r2SCAN meta-GGA gives EuFe4Sb12 (Im-3) a bandgap calculated with spin–orbit coupling (SOC) of 0.00 eV. r2SCAN meta-GGA predicts that AgMgScSn (Pmmm) has a bandgap calculated with spin–orbit coupling (SOC) of 0.00 eV. r2SCAN meta-GGA gives SbZnZr2 (P21/m) a bandgap calculated with spin–orbit coupling (SOC) of 0.00 eV. HSE06 hybrid DFT predicts that As8Te3 (R-3m) has a bandgap calculated with spin–orbit coupling (SOC) of 0.00 eV. r2SCAN meta-GGA gives SrAu12 (I4/mmm) a bandgap calculated with spin–orbit coupling (SOC) of 0.00 eV. r2SCAN meta-GGA gives Au5In4Ni (C2/m) a bandgap calculated with spin–orbit coupling (SOC) of 0.00 eV. r2SCAN meta-GGA gives Hf10NbAlSb4 (I422) a bandgap calculated with spin–orbit coupling (SOC) of 0.00 eV. r2SCAN meta-GGA gives IrS2SeY4 (P2/m) a bandgap calculated with spin–orbit coupling (SOC) of 0.00 eV.